DFT results

Pb5 S5 Se2 Sn2 (No. 160)
functional: MACE-MPA-0 (machine-learned potential)
K$_0$: 47 GPa

As1 Ga1 Sn1 Sr2 (No. 11)
functional: r2SCAN+rVV10
centroid of the occupied Sn 5p PDOS (E$_F$ = 0): -1.75 eV
arsenic 4s occupation number per atom: 1.7
centroid of the occupied As 4s PDOS (E$_F$ = 0): -10.51 eV
arsenic 4p occupation number per atom: 4.5
centroid of the occupied As 4p PDOS (E$_F$ = 0): -2.15 eV

Al2 Ba1 Mg2 (No. 139)
functional: r2SCAN meta-GGA
mean Bader atomic volume of barium: 29.6 Å^3
mean Bader atomic volume of magnesium: 10.5 Å^3
mean Bader atomic volume of aluminum: 43.6 Å^3

C1 Fe1 Hf1 (No. 189)
functional: r2SCAN meta-GGA
remark: metallic, and in good metals electrons carry most of the heat
B/G: 1.52
longitudinal sound velocity: 5.90 km s⁻¹
v$_t$: 3.49 km s⁻¹
average elastic wave velocity v$_m$: 3.87 km s⁻¹
Debye temperature θ$_D$: 515 K
κ$_{ph}$,min: 1.4 W/m·K

TaNi15Ge4 (P4/mmm)
functional: r2SCAN meta-GGA
imaginary part of the dielectric constant due to interband transitions at 3 eV: 13
imaginary part of the dielectric constant due to interband transitions at 5 eV: 8.6

Mg3HgS4 (P-43m)
functional: r2SCAN meta-GGA
E$_{form}$: -1.28 eV/atom

Al3 As1 Ga2 P4 (No. 44), +1.2% isotropic strain within the (010) plane
functional: HSE06 hybrid DFT
computed lowest direct bandgap: 2.207 eV

Au2 Se1 (No. 129)
functional: r2SCAN+rVV10
arithmetic mean of the phonon frequencies: 104 cm-1
first-moment Debye temperature: 199 K
widest gap in the phonon density of states: 26 cm-1
ZPVE: 19.3 meV per atom
specific heat at constant volume at 298 K: 0.154 J g⁻¹ K⁻¹

Al1 Ga3 P4 (No. 215)
functional: r2SCAN meta-GGA
square root of the 1D mean-square displacement of Al at 0 K: 5.0 pm
square root of the 1D mean-square displacement of Al at 300 K: 8.1 pm
square root of the 1D mean-square displacement of P at 0 K: 4.6 pm
square root of the 1D mean-square displacement of P at 300 K: 7.7 pm
square root of the 1D mean-square displacement of Ga at 0 K: 4.2 pm
square root of the 1D mean-square displacement of Ga at 300 K: 8.2 pm

Al2 As4 Ba2 Ca1 (No. 12), interstitial H (H$_{i}$), at the allowed chemical potentials that minimize its formation energy
functional: r2SCAN+rVV10 with HSE06 band edges
charge-state +1 formation energy (E$_F$ at the VB maximum): 0.68 eV
charge-state -1 formation energy (E$_F$ at the VB maximum): 1.84 eV

europous chloride (No. 62), 300 K
functional: r2SCAN+rVV10
lattice thermal conductivity κ$_L$ in the a direction: 0.90 W/m·K
lattice thermal conductivity along the b axis: 0.85 W/m·K
lattice thermal conductivity κ$_l$ in the c direction: 0.81 W/m·K

ScZrRh2 (P4/mmm)
functional: r2SCAN meta-GGA
K$_0$: 162 GPa

Cs2Al2P2S (C2/m), +1% biaxial strain in the (001) plane
functional: PET-OMat-S (machine-learned potential)
remark: without LO-TO splitting
maximum zone-center phonon frequency (no LO-TO splitting): 410 cm-1

La2N (P-3m1)
functional: r2SCAN meta-GGA
in-plane ρ$_0$ × λ (⊥ c): 14.12 10⁻¹⁶ Ω m²
ρλ along the c-axis: 27.07 10⁻¹⁶ Ω m²

Cu2 Ga1 Mn1 Se4 (No. 121), 300 K
functional: r2SCAN meta-GGA
remark: metallic, and in good metals electrons carry most of the heat; the lattice part leaves out scattering by electrons, so may be too high
lattice thermal conductivity κ$_L$: 7.6 W/m·K
isotopically pure lattice thermal conductivity: 7.6 W/m·K
lattice thermal conductivity at a grain size of 100 nm: 3.6 W/m·K
phonon thermal diffusivity D$_{ph}$: 4.2 mm²/s
C$_V$: 1.78 MJ/(m³ K)
heat-capacity-weighted mean anharmonic linewidth relative to frequency (%): 1.5

Al2 Au2 S3 Se1 (No. 5)
functional: r2SCAN meta-GGA
shortest Al–S bond length: 2.28 Å
shortest Au–S bond length: 2.34 Å
shortest Al–Se bond length: 2.36 Å

monoclinic trirutile CrTa$_2$O$_6$
functional: r2SCAN+U
B/G: 2.07
longitudinal sound velocity: 5.88 km s⁻¹
v$_t$: 3.19 km s⁻¹
average elastic wave velocity v$_m$: 3.56 km s⁻¹
Debye temperature θ$_D$: 467 K
κ$_{ph}$,min: 1.3 W/m·K

B1 C1 Th1 (No. 91)
functional: r2SCAN meta-GGA
imaginary part of the dielectric constant due to interband transitions at 0.5 eV: 58
imaginary part of the dielectric constant due to interband transitions at 0.75 eV: 26
imaginary part of the dielectric constant due to interband transitions at 1 eV: 20
imaginary part of the dielectric constant due to interband transitions at 1.25 eV: 15
imaginary part of the dielectric constant due to interband transitions at 1.5 eV: 15
imaginary part of the dielectric constant due to interband transitions at 2 eV: 12

ilmenite lithium metaniobate, Mn substituting for Li (Mn$_{Li}$)
functional: r2SCAN with HSE06 band edges
remark: further charges may be stable
number of unpaired electrons in the -2 charge state: 4
number of unpaired electrons in the -3 charge state: 5
number of unpaired electrons in the -4 charge state: 4

La4 P1 Sb2 Te1 (No. 10)
functional: r2SCAN+rVV10
density of states at the Fermi level: 0.28 per eV per atom

In4 S1 Se3 (No. 31)
functional: r2SCAN+rVV10
indium 5s occupation number per atom: 1.4
occupied In 5s band center relative to the valence band maximum: -3.84 eV
indium 5p occupation number per atom: 1.3
selenium 4p occupation number per atom: 4.5
occupied Se 4p band center relative to the valence band maximum: -2.49 eV
sulfur 3p occupation number per atom: 4.7

La4 N5 Ta1 (No. 79)
functional: r2SCAN meta-GGA
mass per unit volume: 7.96 g/cc
energy above the convex hull of competing phases: 29 meV per atom
atomization energy per atom: 6.26 eV/atom
electronic DOS g(E$_F$): 0.32 per eV per atom

a-O-Al (40 at.% Al, balance O), F substituting for O (F$_{O}$), site-averaged
functional: r2SCAN meta-GGA
remark: the same calculation in HSE06 failed its lab check; a learned potential made the glass
(0/+1) CTL above the VBM: 4.49 eV
(−1/0) CTL above the VBM: 3.58 eV
(−1/+1) CTL above the VBM: 4.03 eV

Gd6FeBi2 (P-62m)
functional: r2SCAN+rVV10
density of states at the Fermi level: 0.63 per eV per atom